Compound	Space group	Functional	Cell volume V (Z = 2) [Å³]	Volume per atom [Å³]
Ge₂Mg₃N₆Si	C2/m, monoclinic	r²SCAN	217.5	9.063